NaBS₂ (space group No. 160) by PBE → unit cell volume (hexagonal axes, Z = 3) 217.0 Å³
AuAlTe₂ (gold aluminum telluride) (space group No. 166) by PET-MAD-S 1.6 (machine-learned potential) → unit cell volume (hexagonal axes, Z = 3) 293.4 Å³